Q: What does GGA-PBE give for Cs₃LaF₆ (P2₁/c)?
A: The volume is 26.6 Å^3/atom.

Task: estimate the GGA-PBE result for V2WB4 (Immm).
Answer: volume 9.0 Å^3/atom

Task: estimate the HSE06 result for Rb2Ba2U2O9 (C2).
Answer: calculated smallest direct band-gap energy E_g,dir 3.84 eV

Task: estimate the GGA-PBE result for InGaN2 (P3m1).
Answer: volume 14.0 Å^3/atom